Calculated properties

Zn2Pd8P (P4/mmm, No. 123)
functional: r2SCAN meta-GGA
calculated energy band gap: 0.00 eV